compound	method	remark	result	measured
Th(110) contact to InAs(110)	r2SCAN+rVV10 with HSE06 band edges	this method failed a lab check: a barrier's change between two metals on one substrate	electron barrier -0.277 eV; hole barrier 0.567 eV	-
Cr(110) on top of Y2O3(110)	r2SCAN+rVV10 with HSE06 band edges	-	electron barrier 1.46 eV	-
a-Hf2Y2O7 on Si	r2SCAN with hybrid band edges	a learned potential made the glass; this method failed its lab check	electron barrier 1.878 eV; hole barrier 3.19 eV	-
Na on SiGe(001)	r2SCAN with HSE06 band edges	-	electron barrier 0.865 eV; hole barrier 0.170 eV	-
ScNi2Ga/Cd2SeTe(001) stack	r2SCAN with HSE06 band edges	this method failed its lab check	electron barrier -0.36 eV; hole barrier 1.46 eV	-
Hf on ZnS(001)	r2SCAN with HSE06 band edges	this method failed a lab check: a barrier's change between two contacts on one III–V crystal; this method failed a lab check: a barrier's change between two nitrides or other such compounds on Si or Ge	electron barrier 1.15 eV; hole barrier 2.21 eV	-
TiIr/Si(111) stack	r2SCAN with HSE06 band edges	this method failed its lab check	electron barrier 0.19 eV; hole barrier 0.93 eV	-
RuB2(100) contact to PbF2(111)	r2SCAN+rVV10 with HSE06 band edges	this method failed a lab check: a barrier's change between two metals on one substrate	electron barrier 1.83 eV; hole barrier 3.59 eV	-
monolayer PtTe2 on Pd(111)	r2SCAN+rVV10 with HSE06 band edges	this method failed a lab check: a barrier's change between two contacts, against spectra	electron barrier 0.998 eV; hole barrier -0.347 eV	-
TaPt2/InAlP2(110) stack	r2SCAN with HSE06 band edges	this method failed its lab check	electron barrier 1.21 eV; hole barrier 1.02 eV	-
LaMg2(110) contact to AgInS2(101)	r2SCAN+rVV10 with HSE06 band edges	this method failed a lab check: a barrier's change between two metals on one substrate	electron barrier -0.12 eV; hole barrier 1.57 eV	-
MoNi3 on ZnO(000-1)	r2SCAN with HSE06 band edges	this method failed its lab check	electron barrier 0.19 eV; hole barrier 2.31 eV	-
I41/amd Sn(110) on P3121 AlPO4(0001)	r2SCAN+rVV10 with HSE06 band edges	this method failed a lab check: a barrier's change between two metals on one substrate	electron barrier 2.91 eV; hole barrier 4.93 eV	-
Ta2C(01-11) contact to NaMgAs(101)	r2SCAN+rVV10 with HSE06 band edges	this method failed a lab check: a barrier's change between two metals on one substrate	electron barrier 0.217 eV; hole barrier 1.54 eV	-
Co2FeGa(110) contact to Ba3As2O8(01-12)	r2SCAN+rVV10 with HSE06 band edges	this method failed a lab check: a barrier's change between two metals on one substrate	electron barrier 1.81 eV; hole barrier 4.46 eV	-
Lu on InP(110)	r2SCAN with HSE06 band edges	this method failed a lab check: a barrier's change between two contacts on one III–V crystal; this method failed a lab check: a barrier's change between two nitrides or other such compounds on Si or Ge	electron barrier 0.26 eV; hole barrier 1.07 eV	-
ScPt/3C-SiC(001) stack	r2SCAN with HSE06 band edges	this method failed its lab check	electron barrier 0.62 eV; hole barrier 1.60 eV	-
HfW2 on Ge(110)	r2SCAN with HSE06 band edges	this method failed its lab check	electron barrier 0.47 eV; hole barrier 0.18 eV	-
InTe(111) contact to MgPSe3(0001)	r2SCAN+rVV10 with HSE06 band edges	this method failed a lab check: a barrier's change between two metals on one substrate	electron barrier 0.45 eV; hole barrier 2.55 eV	-
MoSi2/Si(110) stack, with interfacial Ti	r2SCAN with HSE06 band edges	this method failed its lab check	electron barrier 0.53 eV; hole barrier 0.58 eV	-
a-Al0.8B0.2O1.09N0.27 on GaN	r2SCAN with hybrid band edges	a learned potential made the glass; this method failed a lab check: barrier for electrons	electron barrier 2.617 eV	-
ZrRu on GaP(001)	r2SCAN with HSE06 band edges	this method failed its lab check	electron barrier 1.01 eV; hole barrier 1.22 eV	-
HfH2(101) contact to Na2Te(111)	r2SCAN+rVV10 with HSE06 band edges	this method failed a lab check: a barrier's change between two metals on one substrate	electron barrier 0.56 eV; hole barrier 2.16 eV	-
Rh2Sn/Si(111) stack	r2SCAN with HSE06 band edges	this method failed its lab check	electron barrier 0.62 eV; hole barrier 0.50 eV	-
Pt on CdTe(001)	r2SCAN with HSE06 band edges	this method failed a lab check: a barrier's change between two contacts on one III–V crystal; this method failed a lab check: a barrier's change between two nitrides or other such compounds on Si or Ge	electron barrier 0.34 eV; hole barrier 0.91 eV	Pt on CdTe: Schottky barrier for electrons = 0.89 eV (300 K, n-type), Schottky barrier for holes = 1.03 eV
NbO/AlN(0001) stack	r2SCAN with HSE06 band edges	this method failed its lab check	electron barrier 2.10 eV; hole barrier 3.50 eV	-
hexagonal La(0001) contact to AgAlTe2(101)	r2SCAN+rVV10 with HSE06 band edges	this method failed a lab check: a barrier's change between two metals on one substrate	electron barrier 0.59 eV; hole barrier 1.37 eV	-
ScIr2/GaN(10-10) stack	r2SCAN with HSE06 band edges	this method failed its lab check	electron barrier 1.43 eV; hole barrier 1.73 eV	-
Fm-3m Co2FeGa(110) on Fd-3m Mg2GeO4(110)	r2SCAN+rVV10 with HSE06 band edges	this method failed a lab check: a barrier's change between two metals on one substrate	electron barrier 1.87 eV; hole barrier 3.38 eV	-
ZrAl3(001) contact to cubic ZnS(110)	r2SCAN+rVV10 with HSE06 band edges	this method failed a lab check: a barrier's change between two metals on one substrate	electron barrier 1.22 eV; hole barrier 2.18 eV	-
Fm-3m Ni(111) on P-3m1 HfS2(0001)	r2SCAN+rVV10 with HSE06 band edges	this method failed a lab check: a barrier's change between two metals on one substrate	electron barrier 0.26 eV; hole barrier 1.59 eV	-
ErSb on ZnS(110)	r2SCAN with HSE06 band edges	this method failed a lab check: a barrier's change between two contacts on one III–V crystal; this method failed a lab check: a barrier's change between two nitrides or other such compounds on Si or Ge; 4f levels left out	electron barrier 1.82 eV; hole barrier 1.54 eV	-